First-principles data

## NbO5Ta (P2/m, No. 10)
DFT-PBEsol results
unit cell volume (Z = 2): 171.4 Å³

## GeO6Sr2Zr (Fm-3m, No. 225)
DFT-r2SCAN results
conventional cell volume (Z = 4): 497.8 Å³

## Ca6S6Se2Zr (Fm-3m, No. 225)
DFT-HSE06 results
unit cell volume (60 atoms): 1508 Å³

## orthorhombic chromium monoboride
MACE-MPA-0 (a learned potential that was trained on PBE), at its own relaxed structure and not DFT's results
cell volume V (8 atoms): 66.00 Å³

## Nb3S7TaTe (Cm, No. 8)
PBE+D3(BJ) results
unit-cell volume (24 atoms): 472.2 Å³
volume per atom: 19.68 Å³

## CoTh (Cmcm, No. 63)
DFT-PBEsol results
cell volume V (8 atoms): 157.7 Å³
volume per atom: 19.71 Å³

## C2NbTa (R-3m, No. 166)
DFT-PBE results
unit cell volume (hexagonal axes): 135.4 Å³
number of formula units Z: 3

## AlAsTa (C2, No. 5)
DFT-PBE results
unit-cell volume (Z = 6): 299.0 Å³

## PtSnZr (F-43m, No. 216)
PET-OMat-S (machine-learned potential) results
conventional cell volume: 263.4 Å³
number of atoms in the cell: 12

## CoGe4Pt3 (Pm, No. 6)
DFT-PBE results
volume of the unit cell (Z = 1): 127.2 Å³

## C8Cs3 (R-3m, No. 166)
r²SCAN+rVV10 results
volume of the conventional unit cell (hexagonal axes): 1954 Å³
number of atoms in the cell: 66

## Au2HgS2 (P21, No. 4)
DFT-r2SCAN results
unit cell volume: 472.8 Å³
number of formula units Z: 4

## FrCe2Br8 (P-1)
r²SCAN+U results
volume of the conventional unit cell (Z = 1): 430.1 Å³
volume per atom: 39.10 Å³

## MnS5Ta2 (Cmcm, No. 63)
r²SCAN+rVV10 results
volume of the conventional unit cell: 657.6 Å³
number of formula units Z: 4
volume per atom: 20.55 Å³

## CoI4Rb2 (P21/m, No. 11)
r²SCAN+rVV10 results
unit cell volume: 582.5 Å³
number of formula units Z: 2
volume per atom: 41.61 Å³

## Cl6Fr2InTl3 (Amm2, No. 38)
PET-MAD-S 1.6 (machine-learned potential) results
volume of the unit cell (Z = 2): 892.3 Å³